Computed values

Task: estimate the r2SCAN+D4 result for Zn₂CaRb₂S₄ (C2/m).
Answer: volume per atom 24.8 Å³/atom

Q: What does r2SCAN with HSE06 band edges give for Mo₃Al on top of Al₂O₃ (remark: a learned potential made the glass; doubtful)?
A: The p-type Schottky barrier is 4.51 eV.

Task: estimate the DFT-r2SCAN result for HfCeCa₂P₄ (P2/m).
Answer: first-neighbor distance r(Hf–P) 2.67 angstrom, first-neighbor distance r(Ce–P) 2.80 angstrom and first-neighbor distance r(Ca–P) 2.87 angstrom

Q: What does rVV10 give for NbZrSe₄ (P2/m)?
A: The mean density of states in a window of roughly ±0.2 eV centred on E_F is 0.482 states/eV per atom, the Hill-averaged shear modulus G_H is 25.83 GPa, the polycrystalline Young's modulus (Hill) is 63.70 GPa and the ν_H is 0.233.